First-principles data

Q: What does DFT-r2SCAN give for tetragonal SrScMg2 (P4/mmm, No. 123)?
A: The magnetic polarization J is 0.026 T and the spin polarization at EF is -9 %.

Task: estimate the diffusion Monte Carlo on cohesion (with LDA's fixed nodes) result for orthorhombic Ca3MgTe4 (Cmmm, No. 65).
Answer: cohesive energy E_coh from diffusion quantum Monte Carlo 3.793 eV atom⁻¹